Zr0.25Lu0.75Ge2 (Cmcm), substitutionally disordered alloy | DFT (r2SCAN) | mixing enthalpy -2.9 meV/atom | ΔH_mix/[x(1 − x)] -0.047 eV per shared site | crystallographic density Dx 8.52 g/cm^3 | excess volume relative to Vegard's law -0.4 %